Simulation summary

## La4MgPd (F-43m)
r2SCAN results
energy above hull: 0.0 meV/atom
cohesive energy: 3.94 eV/atom
states at Fermi level: 1.01 per eV per atom
unenhanced Sommerfeld coefficient: 14.34 mJ/(mol K²)
density: 5.93 g/cm³

## tetragonal FeRhIr6 (P4/mmm, No. 123)
r2SCAN results
energy above hull: 25 meV/atom
cohesive energy: 6.65 eV/atom
states at Fermi level: 0.84 per eV per atom
unenhanced Sommerfeld coefficient: 15.76 mJ/(mol K²)
density: 19.55 g/cm³
formation energy with spin-orbit coupling: -0.058 eV/atom